Computed values

Formula	Symmetry	Case	Method	Result
Ga3Al3P2Sb4	P3m1	-0.75% uniaxial strain along [11-20]	r²SCAN	strain energy 0.326 meV per atom; tension-positive uniaxial stress -0.641 GPa
Rh8RuOs	#10	-1% biaxial strain in the (100) plane	GGA-PBEsol	strain energy 5.773 meV per atom; average in-plane normal stress (+ tensile, − compressive) -7.129 GPa
NbHfLaO6	#163	+1% biaxial strain in the (0001) plane	r2SCAN-L	strain energy 2.189 meV per atom; average in-plane normal stress (+ tensile, − compressive) 2.872 GPa